formula & space group & theory & result \\
\hline
KTiPBr & #160 & PBEsol & volume of the unit cell (hexagonal axes) 280.8 Å³; number of atoms in the cell 12 \\
zinc-blende CdS & #216 & LDA & conventional cell volume (Z = 4) 192.4 Å³ \\
Al$_{2}$B$_{4}$PN$_{5}$ & #21 & MACE-MPA-0 (machine-learned potential) & conventional cell volume 203.9 Å³; number of formula units Z 2 \\
Lu$_{3}$CuO$_{6}$ & #2 & r2SCAN+U & cell volume V (10 atoms) 122.0 Å³ \\
Cu$_{2}$BeSiTe$_{4}$ & #121 & r2SCAN & unit-cell volume 401.8 Å³; number of atoms in the cell 16 \\
PaCI & #59 & r2SCAN+rVV10 & conventional cell volume (Z = 2) 170.3 Å³ \\
Sn$_{2}$Ge$_{2}$RuP$_{4}$ & #1 & r2SCAN & conventional cell volume 181.0 Å³; number of formula units Z 1; volume per atom 20.11 Å³ \\
Y$_{2}$InGe & #38 & PBEsol & cell volume V (Z = 2) 197.0 Å³ \\
Sn$_{2}$Ge$_{5}$Si$_{5}$ & #1 & PET-OMAD-S (machine-learned potential) & volume of the unit cell 278.9 Å³; number of atoms in the cell 12; volume per atom 23.24 Å³ \\
C$_{7}$Si & #156 & PBEsol & conventional cell volume 54.10 Å³; number of atoms in the cell 8; volume per atom 6.763 Å³ \\
Ca$_{2}$MgHgP$_{4}$ & #119 & PBEsol & cell volume V (16 atoms) 319.7 Å³ \\
CsRbSnI6 & F-43m & PBEsol & unit cell volume 1525 Å³; number of atoms in the cell 36 \\